{"compound": "Ba1 Bi1 Mg2 Sb1", "space_group": "P3m1", "method": "r²SCAN+rVV10 and r²SCAN", "electron Fröhlich parameter αe": 0.696, "stabilisation energy of the electron polaron [meV]": 14, "effective mass of the electron polaron [m_e]": 0.40, "Fröhlich α (holes)": 0.611, "hole polaron binding energy [meV]": 13, "polaron effective mass mp* (holes) [m_e]": 0.42}
{"compound": "strontium metaniobate (SrNb2O6)", "space_group": "Pbam", "method": "r²SCAN", "electron Fröhlich parameter αe": 2.70, "stabilisation energy of the electron polaron [meV]": 200, "effective mass of the electron polaron [m_e]": 1.6, "average energy of the polar longitudinal-optic modes [meV]": 74}
{"compound": "Sr(OH)Br", "space_group": "C2/m", "method": "r²SCAN", "electron Fröhlich parameter αe": 2.75, "stabilisation energy of the electron polaron [meV]": 88, "effective mass of the electron polaron [m_e]": 0.66, "Fröhlich α (holes)": 6.84, "average energy of the polar longitudinal-optic modes [meV]": 31}
{"compound": "octalithium plumbate (Li8PbO6)", "space_group": "R-3", "method": "r²SCAN", "electron Fröhlich parameter αe": 2.56, "stabilisation energy of the electron polaron [meV]": 190, "effective mass of the electron polaron [m_e]": 1.2, "Fröhlich α (holes)": 5.77, "average energy of the polar longitudinal-optic modes [meV]": 72}